Simulation summary

With r²SCAN+rVV10, we obtain for Ba6SeS3Br2 (C2/m) a bulk modulus of 41 GPa.
Calculations on In2SnSTe2 (P3m1) with r²SCAN yield a bulk modulus of 31 GPa.
With GGA-PBEsol, we obtain for AuGeSb (P2_13) a bulk modulus of 92 GPa.
Calculations on HgAlSbTe (R3m) with GGA-PBEsol yield a bulk modulus of 48 GPa.
With r²SCAN, we obtain for Na2NbH6 (P-62m) a bulk modulus of 49 GPa.
Calculations on Ag8Al (I4/mmm) with r²SCAN yield a bulk modulus of 106 GPa.
Calculations on Pd2SbTe (P-6m2) with r²SCAN yield a bulk modulus of 109 GPa.
Calculations on Sr3Al2HfO9 (P-3m1) with r²SCAN yield a bulk modulus of 164 GPa.
Calculations on La2CoScO6 (Fm-3m) with r²SCAN+U yield a bulk modulus of 197 GPa.
With r²SCAN, we obtain for LaNiGa6 (P4/mmm) a bulk modulus of 90 GPa.
With r²SCAN, we obtain for SrHfTeO6 (P-31c) a bulk modulus of 97 GPa.
With GGA-PBEsol, we obtain for Ag3VS3Se (R3m) a bulk modulus of 29 GPa.
Calculations on CaY4Se5 (I4/m) with r²SCAN yield a bulk modulus of 78 GPa.
With r²SCAN, we obtain for MgTiWO6 (P-31c) a bulk modulus of 141 GPa.
With MS2, Reuss's bound, as under hydrostatic pressure, we obtain for hexagonal La2O3 (P-3m1) a bulk modulus of 116 GPa. In the lab, La2O3 (P-3m1) shows a bulk modulus of 113 GPa (A-type hexagonal).
With r²SCAN, we obtain for ZnTe6O13 (R-3) a bulk modulus of 48 GPa.
Calculations on ZrVGe (I4/mmm) with r²SCAN yield a bulk modulus of 132 GPa.
With r²SCAN, we obtain for PrBi2O4Cl (P4/mmm) a bulk modulus of 72 GPa.
Calculations on CaTiPd6 (P4/mmm) with r²SCAN yield a bulk modulus of 138 GPa.
Calculations on Ca3Cu4Si4 (Immm) with r²SCAN yield a bulk modulus of 82 GPa.
With r²SCAN, we obtain for ThIrSb (F-43m) a bulk modulus of 129 GPa.
With r²SCAN, we obtain for LuAgS2 (I41md) a bulk modulus of 74 GPa.
Calculations on Rb2SnBr2I2 (I4/mmm) with PET-OMAD-S (machine-learned potential) yield a bulk modulus of 13 GPa.
With r²SCAN+rVV10, we obtain for Tl3GaSb4 (Cm) a bulk modulus of 28 GPa.